DFT results

Calculations on orthorhombic AlIn$_{3}$N$_{2}$Sb$_{2}$ (space group Pmm2) with DFT (PBEsol) yield a conventional cell volume of 175.4 Å³, a number of formula units Z of 1 and a volume per atom of 21.92 Å³.